First-principles data

With HSE, we obtain for the V_Sn defect in kesterite AgCuZnSnSe4 a charge-state transition level (+1/+2) referenced to the VBM of 0.17 eV, a charge-state transition level (+1/+2) under the CBM of 0.62 eV, a charge-state transition level (0/+1) referenced to the VBM of 0.29 eV and a charge-state transition level (0/+1) under the CBM of 0.50 eV.